Calculated properties

compound	space group	case	functional	remark	result	observed
Y4GaGe3	Pmm2	-	DFT-r2SCAN	-	resistivity rise at 300 K 0.36 % per K; resistivity at 77 K 5.1 μΩ cm; resistivity of 8nm wire along best of three axes at 300 K 22 μΩ cm; current weighted mean free path at 300 K 6.4 nm; Drude lifetime at 300 K 12 fs; electronic thermal conductivity by Wiedemann Franz at 300 K 22 W/(m K)	-
HgTlN3O6	R3	-	SevenNet-l3i5 (machine-learned potential)	without LO-TO splitting	highest zone-center phonon 1328 cm-1	-
Rb2Mn3O4	C2/c	(20-1) surface, ending in O over MnO	r2SCAN+U	-	moment within spheres of topmost atoms (Mn) 3.79 μB	-
RbLi(NH2)2	Pnma	-	r2SCAN+rVV10	-	gap slope with pressure 160 meV/GPa; theoretical gap slope with log volume -3.96 eV; theoretical least direct gap slope with log volume -3.96 eV; hydrostatic bulk modulus 24.8 GPa	-
BaMoO₄(101)/Si₂N₂O(110) interface	-	-	r2SCAN+rVV10 with HSE06 band edges	-	valence offset (film less substrate) -1.08 eV; conduction offset (film less substrate) -2.20 eV	-
post-perovskite magnesium metagermanate	-	+1.5% axial strain in the [010] direction	DFT-r2SCAN	-	lowest optical phonon at the zone centre (negative if imaginary) 121.5 cm⁻¹; mean electronic relative permittivity 3.654; long-wavelength refractive index (mean over directions) 1.912	unstrained MgGeO3 (phase not stated): refractive index = 1.741 (at 589 nm, least principal value)
YSnBi₂	P4/mmm	-	r2SCAN+rVV10	-	electrons per atom (filled shells, Y 4d) 2.2; band centre from the Fermi level (filled shells, Y 4d) -2.27 eV; electrons per atom (filled shells, Sn 5s) 1.7; band centre from the Fermi level (filled shells, Sn 5s) -6.99 eV; electrons per atom (filled shells, Sn 5p) 2.2; band centre from the Fermi level (filled shells, Sn 5p) -2.98 eV	-
BaMgN₁₂	F222	-	HISS	doubtful	hole mass (harmonic mean over directions) 1.948 m_e	-